Simulation summary

At the r2SCAN+rVV10 level, MnTi$_5$S$_{10}$ (space group P$\bar{3}$m1, #164) shows a G of 31.7 GPa, a Young's modulus E of 76.7 GPa, a Poisson ratio (ν) of 0.21, a ρ$_{calc}$ of 3.45 g/cc, a K of 38.7 GPa and a universal anisotropy index A^U of 2.5.
According to r2SCAN, PrRh3B (space group Pm-3m) has a mean atoms-in-molecules (AIM) charge on Pr of 1.58 e, a mean atoms-in-molecules (AIM) charge on Rh of -0.49 e and a mean atoms-in-molecules (AIM) charge on B of -0.12 e.
According to r2SCAN, LiCd$_2$InS$_4$ (space group Cm, #8) has an energy above the hull (EAH) of 21 meV/atom, an E$_{coh}$ per atom of 3.19 eV/atom and a ρ$_{calc}$ of 4.07 g/cc.
At the HSE06 level, NaTlB$_2$Cl$_8$ (space group R$\bar{3}$, #148) shows a calculated bandgap energy of 6.6 eV.
At the r2SCAN+U level, FeCmO$_3$ (space group Pnma, #62) shows an abs(m$_{spin}$) on Fe (SOC) of 3.93 μB and a Cm-site μ$_{spin}$ magnitude (incl. SO coupling) of 6.19 μB.
According to PBEsol, the (110) surface of ScPd2Pb (space group Fm-3m) (4.7 Å film) has a N(E) within ~0.2 eV of E$_F$ of 0.650 states/eV per atom.
According to r2SCAN, $\mathrm{V_{O}}^{×}$ in Li$_4$Al$_3$Ge$_3$O$_{12}$I sodalite (oxygen chemical potential at its upper limit) has a defect formation energy without geometry optimisation of 5.46 eV and a Δμ$_{tot}$ of 0.0 μB.
According to derived from diffusion Monte Carlo on cohesion (with LDA's fixed nodes) and from the RPA on formation and cohesion (on r2SCAN's orbitals), Sr$_3$(BO$_3$)$_2$ (space group R$\bar{3}$c, #167) has a RPA underestimate of E$_{coh}$ of 0.27 eV/atom.
According to r2SCAN+rVV10 with HSE06 band edges, Pbcn CaNb2O6(010) on I4/mmm Ba2ZrS4(001) has a ΔE$_v$ (CaNb$_2$O$_6$ relative to Ba$_2$ZrS$_4$) of -2.17 eV and a ΔE$_c$ (CaNb$_2$O$_6$ relative to Ba$_2$ZrS$_4$) of 1.75 eV.
According to HSE06, a (010) slab of Zr$_3$Ru$_2$Si$_4$ (space group C2/m, #12) (film 6.0 angstroms in thickness) has a WF of 4.2 eV.
At the HSE06 level, $\mathrm{Mo_{i}}$ in Pb$_2$ZrTiO$_6$ (space group R3m, #160) (remark: further charges may be stable) shows a (1+/0) level relative to the valence band maximum of 3.17 eV, a (1+/0) level's depth below the conduction band minimum of 0.73 eV, a (0/1-) level relative to the valence band maximum of 3.27 eV and a (0/1-) level's depth below the conduction band minimum of 0.64 eV.
According to r2SCAN+rVV10, BiSc$_3$Te$_2$ (space group Immm, #71) has a K$_0$ of 68 GPa.
At the HSE06 level, a (110) slab of TmWO$_4$Cl (space group P$\bar{1}$, #2) (O-terminated, with Cl and W beneath, from the bulk band edges) (remark: 4f levels left out) shows an E$_{vac}$ − E$_{CBM}$ of 4.4 eV.
At the r2SCAN+rVV10 level, a (11$\bar{2}$0) slab of InSe (space group R$\bar{3}$, #148) shows a specific surface energy of 0.4 J/m2.
According to r2SCAN, Ca$_3$P$_4$ (space group Fdd2, #43) has a G of 35.2 GPa, a Young's modulus E of 86.5 GPa, a Poisson ratio (ν) of 0.23, a ρ$_{calc}$ of 2.59 g/cc, a K of 53.4 GPa and a universal anisotropy index A^U of 0.04.
At the r2SCAN level, ScFeAl (space group Imma, #74) shows a product of resistivity and electron mean free path along the least favourable axis of 19.0 ×10⁻¹⁶ Ω m² and a transport spin polarisation of 51 %.
At the r2SCAN level, CuB2O4 (space group I-42d) shows a phonon cutoff frequency of 1205 cm⁻¹, a phonon band center of 625 cm⁻¹, a Debye temperature θ$_D$ from the average phonon frequency of 1199 K, a largest phonon DOS gap of 10 cm⁻¹, a vibrational energy at 0 K of 116.3 meV/atom and a heat capacity per unit mass at constant volume and 298 K of 0.613 J g⁻¹ K⁻¹.
According to r2SCAN, SrNiCuSi (space group P$\bar{6}$m2, #187) has a formation energy per atom of -0.4 eV/atom.
According to r2SCAN, Y6Ru2Bi (space group Immm) has a distance between nearest ruthenium atoms of 2.52 Å, a shortest Y–Ru bond length of 2.71 Å and a shortest Y–Bi bond length of 3.21 Å.
According to HSE06, a (001) slab of Bi$_3$GaO$_6$ (space group P2$_1$/c, #14) (film 16.2 angstroms in thickness) (remark: doubtful: the cells may differ in a second way, such as a distortion that only some of them made, so their differences needn't come from the stated change) has an E$_{vac}$ − E$_{CBM}$ of 2.5 eV.
At the r2SCAN level, MgAl$_2$SiN$_4$ (space group I$\bar{4}$2m, #121) shows a most intense Raman peak of 679 cm⁻¹, an area % of the strongest Raman peak of 20 and a directionally averaged high-frequency permittivity of 4.22.
At the r2SCAN with HSE06 band edges level, $\mathrm{N_{O}}$ in YBiO$_3$ (space group R3c, #161) (remark: further charges may be stable) shows an E$_{ZPL}$ (electron capture, initial charge 0) of 3.00 eV, a lattice reorganization energy λ (e⁻ capture, initial q = 0) of 0.99 eV, an average phonon energy ⟨ħω⟩ for electron trapping at a defect of charge 0 of 43 meV, a lower limit on the Huang–Rhys factor for electron capture by a center of charge 0 of 23.3, a classical nonradiative multiphonon (NMP) barrier for electron capture in charge state 0 of 1.02 eV and an emission peak energy for radiative electron capture in charge state 0 of 2.01 eV.
At the r2SCAN+rVV10 level, PdPt$_3$In$_2$Te$_6$ (space group P$\bar{3}$m1, #164) shows an average atomic basin volume of palladium from Bader analysis of 18.7 Å3, an average atomic basin volume of platinum from Bader analysis of 22.4 Å3, an average atomic basin volume of indium from Bader analysis of 21.4 Å3 and an average atomic basin volume of tellurium from Bader analysis of 27.7 Å3.
At the r2SCAN+rVV10 level, Bi-Nb-O glass (cation ratio Bi:Nb = 66:34) (remark: a learned potential made the glass) shows a density d of 7.20 g/cc.